Simulation summary

Within PBEsol, cubic HgTe (F-43m) (ε<sub>biax</sub> = -4.5% in the (001) plane, all other strains zero) is found to have a lowest optical phonon at the zone centre (negative if imaginary) of 132.2 cm⁻¹.
ThSiSe (I4/mmm) was studied in r²SCAN, where its field gradient Vzz (Se) equals -3.00 ×10²¹ V/m² and its field gradient's asymmetry (Se) equals 0.00.